First-principles data

| Formula | Space group | System | Theory | Widening of HSE06's gap by G0W0 [eV] |
|---|---|---|---|---|
| ZnTe | Im-3 | start: HSE06 | derived from G0W0 from HSE06 | 1.17 |
| BaPtI6 | R-3 | - | derived from G0W0 from HSE06 | 0.84 |